First-principles data

Task: estimate the r²SCAN result for YMnCoP2 (I-4m2).
Answer: bulk modulus 152 GPa

Q: What does r²SCAN give for Ru$_3$Ba$_2$O$_{10}$ (No. 12)?
A: The bulk modulus is 116 GPa.